cubic aluminum nitride (AlN) (#216)
functional: r²SCAN
α_V/3 (300 K): 2.938 10⁻⁶/K
macroscopic Grüneisen parameter at 300 K: 0.792
C_p at 300 K: 29.72 J/(mol K)
entropy at 298.15 K: 19.358 J/(mol K)
experiment: AlN (P63mc): heat capacity 30.6 J/(mol K) (ceramic), standard entropy 20.2 J/(mol K) (single crystal, 298 K); AlN (wurtzite, P63mc): linear thermal expansion coefficient 4.3 10⁻⁶/K (ceramic, 293 to 473 K, hot-pressed)